Formula, Space group, Functional, Remark, Result
Fe3Co3O8, R-3m, SevenNet-0 (machine-learned potential), -, unit cell volume (hexagonal axes) 457.2 Å³; number of formula units Z 3
tetragonal LiPdTe, No. 129, r²SCAN, -, unit cell volume 117.2 Å³; number of atoms in the cell 6
tetragonal MoNb5Ru4, No. 123, SevenNet-l3i5 (machine-learned potential), -, unit cell volume 163.3 Å³; number of atoms in the cell 10
ZnSc2In, Pmmm, MS2, -, unit cell volume 80.40 Å³; number of atoms in the cell 4
rock-salt LaS, Fm-3m, PBE+D3(BJ), -, unit cell volume 197.2 Å³; number of formula units Z 4
hexagonal Hf3Te4, No. 176, r²SCAN, -, unit cell volume 409.4 Å³; number of formula units Z 2
monoclinic Cr3Ni3V, No. 11, r²SCAN, -, unit-cell volume (Z = 4) 332.9 Å³; volume per atom 11.89 Å³
monoclinic AgBi2CuNa4, No. 12, r²SCAN+rVV10, -, volume of the unit cell (Z = 2) 411.5 Å³
rhombohedral Al10TaTi, No. 148, EAM (force field), doubtful: it relaxed to a cell whose proportions differ from the given one's by over 8%, "cell volume (hexagonal axes, Z = 3) 612.3 Å³; volume per atom 17.01 Å³"
rhombohedral C5Ti2WZr2, No. 166, HSE12s, -, "cell volume (hexagonal axes, 60 atoms) 664.1 Å³; volume per atom 11.07 Å³"
ZrAuZn4, P6/mmm, HSE06, -, conventional cell volume (Z = 1) 97.98 Å³
Mg4S2SeTe, Cm, HSE06, -, unit cell volume (16 atoms) 326.6 Å³